With DFT-r2SCAN, we obtain for Mg6SeS5 (space group C2/m) a bulk modulus of 77 GPa.
With r2SCAN+rVV10 with HSE06 band edges, we obtain for the SnSe(010) [Cmcm]/ThCl4(001) [I41/amd] heterojunction a valence offset (film less substrate) of 3.35 eV and a conduction offset (film less substrate) of -1.24 eV.
Calculations on cubic Ca3AlO (space group Pm-3m) (on the lattice of Ca3InO) with DFT-r2SCAN yield a density of states within about 0.2 eV of the Fermi level of 0.655 states/eV per atom.
Calculations on monoclinic Pd7In3 (space group C2/m) with DFT-r2SCAN yield a shear modulus of 49.0 GPa, a Young's modulus of 133 GPa, a Poisson ratio of 0.35, a density of 11.1 g/cm³, a hydrostatic bulk modulus of 152 GPa and a universal anisotropy index of 0.80.
Calculations on triclinic CoV3O8 (space group P1) with r2SCAN+U yield an energy above hull of 78 meV/atom and a density of 2.15 g/cm³.
Calculations on orthorhombic SrCu2ZnGa (space group Imm2) with DFT-r2SCAN yield a shear modulus of 22.3 GPa, a Young's modulus of 60.2 GPa, a Poisson ratio of 0.35, a density of 6.19 g/cm³, a hydrostatic bulk modulus of 67.1 GPa and a universal anisotropy index of 1.5.
With r2SCAN+SOC, we obtain for electrons in rhombohedral LaScO3 (space group R-3c) a highest power factor over relaxation time (300 K) of 21 ×10¹⁰ W/(m K² s), a highest power factor over relaxation time (600 K) of 26 ×10¹⁰ W/(m K² s) and a highest power factor over relaxation time (900 K) of 24 ×10¹⁰ W/(m K² s).
With DFT-r2SCAN, we obtain for cubic La3Ru4Ga4 (space group I-43m) an absorption of a small sphere in water (400 to 700 nm) of 14 μm²/μm³ and an absorption of a small sphere in water (700 to 1350 nm) of 6.0 μm²/μm³.